1. Hf2VS4Te2 in P3m1: vdW-DF-C09 (remark: another spin order may be lower) total magnetic moment per formula unit 1.19 μB
2. K₄Cu₃Br₁₀ in I4/mmm: r2SCAN+rVV10 total magnetic moment 0.42 μB per formula unit
3. Heusler Co₂ZnGe: r2SCAN meta-GGA total spin moment 0.00 μB per formula unit
4. AlTaO₄ (aluminium tantalate) in I4₁md: r2SCAN meta-GGA magnetic moment per formula unit 0.00 μB
5. Ba3TiO5 in I4/mcm: HSE06 hybrid DFT total moment μ_tot 0.00 μB per formula unit
6. Mo₃NH₃ in R3̄m: BEEF-vdW total magnetic moment per formula unit 0.00 μB
7. Ag₂PSe₃ (silver hexaselenohypodiphosphate) in R3̄: optB86b-vdW net magnetic moment 0.00 μB per formula unit
8. RhNi7 in Fm-3m: v2-sregTM magnetic moment per formula unit 5.65 μB
9. Si₂Se₃ in C2/m: r2SCAN+rVV10 net magnetic moment 0.00 μB per formula unit
10. FeC₂N₂S₂ in C2/m: r2SCAN+rVV10 (remark: not the ground state) magnetic moment per formula unit 4.00 μB
11. CsScS2 in P63/mmc: r2SCAN+rVV10 magnetic moment 0.00 μB/formula unit
12. VOBr (vanadium(III) oxybromide) in Pmmn: r2SCAN meta-GGA total spin moment per formula unit 0.00 μB
13. NaYbS₂ in R3̄m: optB88-vdW (remark: in its own antiferromagnetic order) total spin moment 0.00 μB/formula unit
14. LaPdI in P3̄m1: r2SCAN+rVV10 net moment 0.00 μB/formula unit
15. Mn₅SbTe₂ in I4/mmm: SOGGA (remark: another spin order may be lower) net magnetic moment 11.66 μB per formula unit
16. Y₂Ge₂O₇ (yttrium pyrogermanate) in P2₁/m: r2SCAN meta-GGA net magnetic moment 0.00 μB per formula unit